Computed values

C16H8S4Se4 [P-1] by r2SCAN+rVV10 shifted to the HSE06 gap -> direct absorption edge (α = 1 μm⁻¹) 3.56 eV, theoretical absorption edge offset above E_g 0.14 eV, direct absorption edge (α = 10 μm⁻¹) 3.68 eV, absorption coefficient at 589 nm from direct transitions 0.00 per μm, η_max of an ideal 0.5 μm thick solar cell (direct transitions only) 1.0 %
BaBr2·H2O [Pnma] by r2SCAN shifted to the HSE06 gap -> direct absorption edge (α = 1 μm⁻¹) 5.76 eV, theoretical absorption edge offset above E_g 0.10 eV, direct absorption edge (α = 10 μm⁻¹) 6.43 eV, absorption coefficient at 589 nm from direct transitions 0.00 per μm, η_max of an ideal 0.5 μm thick solar cell (direct transitions only) 0.0 %
Zn3V4(PO4)6 [P-1] by r2SCAN+U shifted to the HSE06 gap -> direct absorption edge (α = 1 μm⁻¹) 3.29 eV, theoretical absorption edge offset above E_g 0.01 eV, direct absorption edge (α = 10 μm⁻¹) 4.89 eV, absorption coefficient at 589 nm from direct transitions 0.00 per μm, η_max of an ideal 0.5 μm thick solar cell (direct transitions only) 1.5 %
KCu(HSeO3)2Br [P2/c] by r2SCAN shifted to the HSE06 gap -> direct absorption edge (α = 1 μm⁻¹) 3.39 eV, theoretical absorption edge offset above E_g 0.05 eV, direct absorption edge (α = 10 μm⁻¹) 5.36 eV, absorption coefficient at 589 nm from direct transitions 0.00 per μm, η_max of an ideal 0.5 μm thick solar cell (direct transitions only) 1.1 %
CeCrF5 [C2/c] by r2SCAN+U shifted to the HSE06 gap -> direct absorption edge (α = 1 μm⁻¹) 3.92 eV, theoretical absorption edge offset above E_g 0.15 eV, direct absorption edge (α = 10 μm⁻¹) 4.03 eV, absorption coefficient at 589 nm from direct transitions 0.00 per μm, η_max of an ideal 0.5 μm thick solar cell (direct transitions only) 0.1 %
Rb2PbBr4 [Pbam] by r2SCAN+rVV10 shifted to the HSE06 gap -> direct absorption edge (α = 1 μm⁻¹) 4.11 eV, theoretical absorption edge offset above E_g 0.45 eV, direct absorption edge (α = 10 μm⁻¹) 4.87 eV, absorption coefficient at 589 nm from direct transitions 0.00 per μm, η_max of an ideal 0.5 μm thick solar cell (direct transitions only) 0.0 %
C30H22N4O8 [P-1] by r2SCAN+rVV10 shifted to the HSE06 gap -> direct absorption edge (α = 1 μm⁻¹) 4.22 eV, theoretical absorption edge offset above E_g 0.66 eV, direct absorption edge (α = 10 μm⁻¹) 4.55 eV, absorption coefficient at 589 nm from direct transitions 0.00 per μm, η_max of an ideal 0.5 μm thick solar cell (direct transitions only) 0.2 %
C12H8CuN4S2 [C2/c] by r2SCAN+rVV10 shifted to the HSE06 gap -> direct absorption edge (α = 1 μm⁻¹) 3.00 eV, theoretical absorption edge offset above E_g 0.03 eV, direct absorption edge (α = 10 μm⁻¹) 4.64 eV, absorption coefficient at 589 nm from direct transitions 0.00 per μm, η_max of an ideal 0.5 μm thick solar cell (direct transitions only) 3.1 %
Na6Sr3P4S16 [R3m] by r2SCAN shifted to the HSE06 gap -> direct absorption edge (α = 1 μm⁻¹) 3.93 eV, theoretical absorption edge offset above E_g 0.46 eV, direct absorption edge (α = 10 μm⁻¹) 4.93 eV, absorption coefficient at 589 nm from direct transitions 0.00 per μm, η_max of an ideal 0.5 μm thick solar cell (direct transitions only) 0.2 %
(NH4)2MnCl4·2H2O [I-42m] by r2SCAN+U+rVV10 shifted to the HSE06 gap -> direct absorption edge (α = 1 μm⁻¹) 6.09 eV, theoretical absorption edge offset above E_g 0.87 eV, direct absorption edge (α = 10 μm⁻¹) 6.84 eV, absorption coefficient at 589 nm from direct transitions 0.00 per μm, η_max of an ideal 0.5 μm thick solar cell (direct transitions only) 0.0 %
BaBe2(PO4)2 [P-3m1] by r2SCAN shifted to the HSE06 gap -> direct absorption edge (α = 1 μm⁻¹) 8.17 eV, theoretical absorption edge offset above E_g 1.31 eV, direct absorption edge (α = 10 μm⁻¹) 9.25 eV, absorption coefficient at 589 nm from direct transitions 0.00 per μm, η_max of an ideal 0.5 μm thick solar cell (direct transitions only) 0.0 %
RbCuMnS2 [I-4m2] by r2SCAN shifted to the HSE06 gap -> direct absorption edge (α = 1 μm⁻¹) 3.13 eV, theoretical absorption edge offset above E_g 0.12 eV, direct absorption edge (α = 10 μm⁻¹) 3.46 eV, absorption coefficient at 589 nm from direct transitions 0.00 per μm, η_max of an ideal 0.5 μm thick solar cell (direct transitions only) 3.1 %
MgNi2Cl6 [C2/m] by r2SCAN+U+rVV10 shifted to the HSE06 gap -> direct absorption edge (α = 1 μm⁻¹) 4.53 eV, theoretical absorption edge offset above E_g 0.12 eV, direct absorption edge (α = 10 μm⁻¹) 4.87 eV, absorption coefficient at 589 nm from direct transitions 0.00 per μm, η_max of an ideal 0.5 μm thick solar cell (direct transitions only) 0.0 %
K7PbBi2B15O30 [R32] by r2SCAN shifted to the HSE06 gap -> direct absorption edge (α = 1 μm⁻¹) 5.37 eV, theoretical absorption edge offset above E_g 0.84 eV, direct absorption edge (α = 10 μm⁻¹) 5.77 eV, absorption coefficient at 589 nm from direct transitions 0.00 per μm, η_max of an ideal 0.5 μm thick solar cell (direct transitions only) 0.0 %
C6H13CdNO9 [P21] by r2SCAN+rVV10 shifted to the HSE06 gap -> direct absorption edge (α = 1 μm⁻¹) 6.77 eV, theoretical absorption edge offset above E_g 0.36 eV, direct absorption edge (α = 10 μm⁻¹) 7.26 eV, absorption coefficient at 589 nm from direct transitions 0.00 per μm, η_max of an ideal 0.5 μm thick solar cell (direct transitions only) 0.0 %
C20H17NO [P-1] by r2SCAN+rVV10 shifted to the HSE06 gap -> direct absorption edge (α = 1 μm⁻¹) 4.09 eV, theoretical absorption edge offset above E_g 0.05 eV, direct absorption edge (α = 10 μm⁻¹) 4.27 eV, absorption coefficient at 589 nm from direct transitions 0.00 per μm, η_max of an ideal 0.5 μm thick solar cell (direct transitions only) 0.0 %